Computed values

At the r2SCAN level, Cs2MgH4 [I4/mmm] shows a low-frequency dielectric constant of 9.2. At the r2SCAN+U level, h-FeScO3 shows an EFG Vzz (Fe) of -7.12 ×10²¹ V/m² and an asymmetry parameter of the electric field gradient at Fe of 0.24. According to r2SCAN, an isolated Mn impurity in Ti7TaN8 [Fm-3m] (remark: it replaces Ta) has a solution energy referenced to the solute chemical potential at saturation of -0.21 eV, a solute misfit volume of -1.4 Å³ per solute atom and a μ_solute of 3.7 Bohr magnetons. According to r2SCAN, Mg3ZnS4 [R-3m] has a frequency of the lowest Γ-point optical mode (negative values denote imaginary frequencies) of 78.89 cm⁻¹, an orientationally averaged electronic relative permittivity εr,∞ of 5.563, a directionally averaged long-wavelength refractive index of 2.359 and a refractive index difference ne − no of -0.033. According to r2SCAN, SrPdRhGe2 [I-4m2] (keeping the CaPdRhGe2 lattice) has a ⟨dNN⟩ of 2.614 Å and an average of the 16 shortest interatomic distances from the Sr site of 3.283 Å. At the r2SCAN level, Nb4GeB2As [P-6m2] shows a 450 nm reflectance of 45 %, a 550 nm reflectance of 46 %, a 633 nm reflectance of 51 % and a 650 nm reflectance of 52 %. According to r2SCAN, gamma-Rh2Zn11 has a 450 nm reflectance of 57 %, a 550 nm reflectance of 56 %, a 633 nm reflectance of 59 % and a 650 nm reflectance of 59 %. According to r2SCAN, Ir9Zn5GaSi3 [P4mm] has a mean atomic volume of 13.3 A^3/atom. According to MACE-MPA-0 (machine-learned potential), CaSb2SnO6 [R3] has a mean atomic volume of 16.9 A^3/atom. According to r2SCAN+rVV10, LiLa3N [Pm-3m] (remark: the magnetic order is undecided) has a maximum on-site magnetic moment of 0.05 Bohr magnetons, a magnetisation μ0M of 0.02 T and a magnitude of the spin polarisation P at the Fermi energy of 5 %. At the r2SCAN+rVV10 level, TaS [I41md] shows an elastic shear modulus of 107 GPa and an E of 276 GPa. At the r2SCAN + SOC level, CB electrons in Y4Hf3O12 [P-1] shows a Seebeck coefficient (1e+18 cm⁻³ doping, 900 K) of -748 μV/K, a Seebeck coefficient (1e+19 cm⁻³ doping, 900 K) of -550 μV/K, a Seebeck coefficient (1e+20 cm⁻³ doping, 900 K) of -352 μV/K and a Seebeck coefficient (1e+21 cm⁻³ doping, 900 K) of -156 μV/K. According to r2SCAN+rVV10, C2/m Al2O3(100) on Pm-3m RuAl(110) (remark: an idealized interface; this method failed its lab check) has an ion-relaxed inverse interfacial capacitance Ci⁻¹ of 0.3 m²/F and a ΔEOT in the static (relaxed-ion) limit of 0.1 Å. According to r2SCAN shifted to the HSE06 gap, Cu2MgSiSe4 [Pmn21] has a real part of the refractive index for E ∥ a at 589 nm of 2.76, a n (E ∥ b, λ = 589 nm) of 2.82 and a nc(589 nm) of 2.82. At the r2SCAN+rVV10 with HSE06 band edges level, the MgCl2(0001) (P-3m1)/YVO4(100) (I41/amd) heterointerface shows a valence band step from the substrate to the film of -0.449 eV and a conduction band step from the substrate to the film of 2.10 eV. According to r2SCAN, EuGe3 [P63/mmc] has an elastic shear modulus of 24 GPa and an E of 61 GPa. At the r2SCAN + SOC level, Co6Ni5Rh [Cmmm] shows a μ₀M_spin of 1.42 T. At the DD-PBE0 level, Na3AlF6 [I4/mmm] (at a pressure of 15 GPa) shows a theoretical minimum vertical band gap of 12.19 eV. According to HSE06 + SOC, electrons in Ba3In2(PO4)4 [P21/c] has a Seebeck coefficient (1e+18 cm⁻³ doping, 300 K) of -405 μV/K, a Seebeck coefficient (1e+19 cm⁻³ doping, 300 K) of -214 μV/K and a Seebeck coefficient (1e+20 cm⁻³ doping, 300 K) of -68 μV/K. According to r2SCAN, SrNiP [P213] has a K0 of 84 GPa. At the r2SCAN with HSE06 band edges level, Sr on Y's site in Sr2YAg5S6 [C2/m] (in the growth that favours it most) shows a defect formation enthalpy with the Fermi energy at midgap of -0.21 eV. At the r2SCAN+U shifted to the HSE06 gap level, SrCaNiWO6 [Pc] shows a static refractive index n(0) of 2.13, an electronic dielectric constant of 4.54, a RI at 589 nm of 2.20, a long-wavelength Δn of 0.009, a birefringence at 589 nm of 0.009 and a νd of 24. According to r2SCAN+rVV10, Rb3Bi2As [C2/c] has a Bi 6s PDOS at EF (states/eV/Bi atom) of 0.036, a Bi 6p PDOS at EF (states/eV/Bi atom) of 0.67, an As 4s PDOS at EF (states/eV/As atom) of 0.038 and an As 4p PDOS at EF (states/eV/As atom) of 0.51. At the r2SCAN+rVV10, corrected for spin-orbit coupling level, YbAgGe [P-62m] shows a ΔHf of -0.61 eV/atom. At the r2SCAN+U level, ZnMnF6 [P-31c] shows a zinc 3d occupation number per atom of 9.9, a DOS-weighted average of E − E_VBM over occupied Zn 3d states of -2.47 eV, a manganese 3d occupation number per atom of 4.6, a DOS-weighted average of E − E_VBM over occupied Mn 3d states of -3.47 eV, a fluorine 2p occupation number per atom of 5.6 and a DOS-weighted average of E − E_VBM over occupied F 2p states of -2.17 eV. According to r2SCAN, Rb2CuRhF6 [Fm-3m] has a ΔE(VB1–VB2) of 0.00 eV. According to r2SCAN, SrCuIn5 [P4/mmm] has a shortest Cu–In distance of 2.81 Å, a closest In–In contact distance of 2.97 Å and a shortest Sr–In distance of 3.35 Å. According to BEEF-vdW, a sheet of Zn2In2S5 [R3m] (1 layer) has a cleaving energy of 0.55 J m-2. According to DSH, MgAl4O7 [C2/c] has a theoretical widest DOS gap near the Fermi level EF of 8.471 eV and a theoretical energy gap between occupied and unoccupied states of 8.471 eV. According to r2SCAN+U, Sr2HfMoO6 [P21/c] has an average spin moment ms per Mo site including the moments it induces of 2 Bohr magnetons. According to r2SCAN, Sc4CSeS2 [Cmmm] has a mean density of states in a window of roughly ±0.4 eV centred on EF of 0.320 states/eV per atom, an arithmetic mean of the Voigt and Reuss shear moduli of 79.57 GPa, a Hill-averaged Young's modulus of 192.6 GPa, a mixing enthalpy with respect to Cmmm Sc4CSe3 and Cmmm Sc4CS3 of -31.27 meV/atom, a ν (Hill average) of 0.210 and a longitudinal sound velocity vl (polycrystalline) of 7.298 km/s. According to r2SCAN, LiAm(CO3)2 [C2/c] has a magnetization M of 0.60 μB/atom.